compound & space group & method & result \\
\hline
CsB₃H₈ & Cmcm & DFT (r2SCAN) & ∂Eg/∂p -37.8 meV/GPa; calculated volume deformation potential of the band gap aV 0.41 eV; calculated dE_g^dir/d ln V 0.69 eV; incompressibility K 11.0 GPa \\
C₁₀H₁₂F₂O₂S & P2₁ & r2SCAN+rVV10 & ∂Eg/∂p -132 meV/GPa; calculated volume deformation potential of the band gap aV 1.65 eV; calculated dE_g^dir/d ln V 1.06 eV; incompressibility K 12.5 GPa \\
Sr(BF₄)₂ & C2/m & DFT (r2SCAN) & ∂Eg/∂p 109 meV/GPa; calculated volume deformation potential of the band gap aV -5.13 eV; calculated dE_g^dir/d ln V -4.88 eV; incompressibility K 46.9 GPa \\
CaV2TeO8 & C2/m & DFT (r2SCAN) & ∂Eg/∂p -37.2 meV/GPa; calculated volume deformation potential of the band gap aV 1.93 eV; calculated dE_g^dir/d ln V 1.05 eV; incompressibility K 51.8 GPa \\
MnFe₃O₅ & Cmcm & r2SCAN+U & ∂Eg/∂p -8.1 meV/GPa; calculated volume deformation potential of the band gap aV 1.48 eV; calculated dE_g^dir/d ln V 1.47 eV; d ln M/d ln V 0.10; incompressibility K 182 GPa \\
Ag3SnF7 & Cm & DFT (r2SCAN) & ∂Eg/∂p -27.1 meV/GPa; calculated volume deformation potential of the band gap aV 1.53 eV; incompressibility K 56.2 GPa \\
BaGa₂O₄ & P6₃ & DFT (r2SCAN) & ∂Eg/∂p 12.9 meV/GPa; calculated volume deformation potential of the band gap aV -1.02 eV; calculated dE_g^dir/d ln V -1.02 eV; incompressibility K 79.6 GPa \\
Hg3Te2IBr & C2/m & r2SCAN+rVV10 & ∂Eg/∂p -179 meV/GPa; calculated volume deformation potential of the band gap aV 3.97 eV; calculated dE_g^dir/d ln V 4.51 eV; incompressibility K 22.2 GPa \\
V2O4F & Cc & r2SCAN+U & ∂Eg/∂p -14.4 meV/GPa; calculated volume deformation potential of the band gap aV 0.60 eV; calculated dE_g^dir/d ln V 0.89 eV; d ln M/d ln V 0.25; incompressibility K 41.8 GPa \\
CsOH·3H₂O & P2₁/c & r2SCAN+rVV10 & ∂Eg/∂p 232 meV/GPa; calculated volume deformation potential of the band gap aV -4.75 eV; calculated dE_g^dir/d ln V -4.75 eV; incompressibility K 20.5 GPa \\
KNaThF₆ & P3̄ & DFT (r2SCAN) & ∂Eg/∂p 19.2 meV/GPa; calculated volume deformation potential of the band gap aV -0.86 eV; calculated dE_g^dir/d ln V -0.61 eV; incompressibility K 45.0 GPa \\
Cu₄FeGe₂S₇ & C2 & DFT (r2SCAN) & ∂Eg/∂p -1.6 meV/GPa; calculated volume deformation potential of the band gap aV 0.14 eV; calculated dE_g^dir/d ln V 0.20 eV; d ln M/d ln V 0.14; incompressibility K 82.6 GPa \\
Zn₂GaPN₄ & I4̄ & DFT (r2SCAN) & ∂Eg/∂p 36.4 meV/GPa; calculated volume deformation potential of the band gap aV -7.29 eV; calculated dE_g^dir/d ln V -6.91 eV; incompressibility K 200 GPa \\
Na₃FeSe₃ & P2₁/c & DFT (r2SCAN) & ∂Eg/∂p -38.8 meV/GPa; calculated volume deformation potential of the band gap aV 0.95 eV; calculated dE_g^dir/d ln V 0.75 eV; d ln M/d ln V 0.05; incompressibility K 24.5 GPa \\
In₂Sn₃S₇ & P2₁/m & DFT (r2SCAN) & ∂Eg/∂p -17.1 meV/GPa; calculated volume deformation potential of the band gap aV 0.63 eV; calculated dE_g^dir/d ln V 0.20 eV; incompressibility K 37.0 GPa \\
VRe₂O₉ & Cmc2₁ & r2SCAN+U+rVV10 & ∂Eg/∂p -51.0 meV/GPa; calculated volume deformation potential of the band gap aV 1.75 eV; calculated dE_g^dir/d ln V 1.75 eV; d ln M/d ln V 0.16; incompressibility K 34.4 GPa \\
YAsP₄ & P2₁/m & DFT (r2SCAN) & ∂Eg/∂p -5.2 meV/GPa; calculated volume deformation potential of the band gap aV 0.35 eV; calculated dE_g^dir/d ln V -0.62 eV; incompressibility K 67.7 GPa \\
La₄Cu₃MoO₁₂ & P2₁/m & DFT (r2SCAN) & ∂Eg/∂p -1.4 meV/GPa; calculated volume deformation potential of the band gap aV 0.17 eV; calculated dE_g^dir/d ln V 0.16 eV; d ln M/d ln V 0.18; incompressibility K 115 GPa \\
La₂AgP₂O & C2/m & DFT (r2SCAN) & ∂Eg/∂p -0.3 meV/GPa; calculated volume deformation potential of the band gap aV 0.03 eV; calculated dE_g^dir/d ln V 0.41 eV; incompressibility K 80.3 GPa \\
AgZnFeF₆ & P3̄1c & r2SCAN+U & ∂Eg/∂p -90.9 meV/GPa; calculated volume deformation potential of the band gap aV 4.14 eV; d ln M/d ln V 0.02; incompressibility K 45.5 GPa \\
C₈H₂₀I₄N₂Pb & P2₁/c & r2SCAN+rVV10 & ∂Eg/∂p -52.6 meV/GPa; calculated volume deformation potential of the band gap aV 0.58 eV; calculated dE_g^dir/d ln V 0.57 eV; incompressibility K 11.0 GPa \\
Cs₂AsH & Cmcm & r2SCAN+rVV10 & ∂Eg/∂p 84.7 meV/GPa; calculated volume deformation potential of the band gap aV -0.95 eV; calculated dE_g^dir/d ln V -1.27 eV; incompressibility K 11.2 GPa \\
Ca₃InN₃ & P6₃/m & DFT (r2SCAN) & ∂Eg/∂p 27.1 meV/GPa; calculated volume deformation potential of the band gap aV -2.17 eV; calculated dE_g^dir/d ln V -2.68 eV; incompressibility K 80.2 GPa \\
YAgSiS₄ & P2₁/m & DFT (r2SCAN) & ∂Eg/∂p -49.9 meV/GPa; calculated volume deformation potential of the band gap aV 1.40 eV; calculated dE_g^dir/d ln V 1.21 eV; incompressibility K 28.1 GPa \\
Ca2VF8 & C2/m & r2SCAN+U & ∂Eg/∂p -6.1 meV/GPa; calculated volume deformation potential of the band gap aV 0.46 eV; calculated dE_g^dir/d ln V 0.44 eV; d ln M/d ln V 0.08; incompressibility K 74.8 GPa \\
SrMn2AsP & I4mm & DFT (r2SCAN) & ∂Eg/∂p -44.7 meV/GPa; calculated volume deformation potential of the band gap aV 2.36 eV; calculated dE_g^dir/d ln V 1.77 eV; d ln M/d ln V 0.40; incompressibility K 52.9 GPa \\
TaC₂H₆SeCl₅ & Cmc2₁ & r2SCAN+rVV10 & ∂Eg/∂p -80.2 meV/GPa; calculated volume deformation potential of the band gap aV 0.87 eV; calculated dE_g^dir/d ln V 0.87 eV; incompressibility K 10.8 GPa \\
SrAs₂Se₄ & P1 & r2SCAN+rVV10 & ∂Eg/∂p -72.5 meV/GPa; calculated volume deformation potential of the band gap aV 1.60 eV; calculated dE_g^dir/d ln V 1.50 eV; incompressibility K 22.0 GPa \\
ZnV₂O(PO₄)₂ & Pnma & r2SCAN+U & ∂Eg/∂p -8.6 meV/GPa; calculated volume deformation potential of the band gap aV 0.49 eV; calculated dE_g^dir/d ln V 0.46 eV; d ln M/d ln V 0.01; incompressibility K 57.5 GPa \\
Ti₃Au₄Sn₄ & I4̄2m & DFT (r2SCAN) & ∂Eg/∂p 6.8 meV/GPa; calculated volume deformation potential of the band gap aV -0.72 eV; calculated dE_g^dir/d ln V -1.05 eV; incompressibility K 106 GPa \\
Hf₂TiPt₄Sb₄ & I4̄2m & DFT (r2SCAN) & ∂Eg/∂p 16.9 meV/GPa; calculated volume deformation potential of the band gap aV -2.18 eV; calculated dE_g^dir/d ln V -1.24 eV; incompressibility K 129 GPa \\
KEuIrH₆ & F4̄3m & DFT (r2SCAN) & ∂Eg/∂p -55.1 meV/GPa; calculated volume deformation potential of the band gap aV 2.13 eV; calculated dE_g^dir/d ln V 2.13 eV; d ln M/d ln V 0.02; incompressibility K 38.8 GPa \\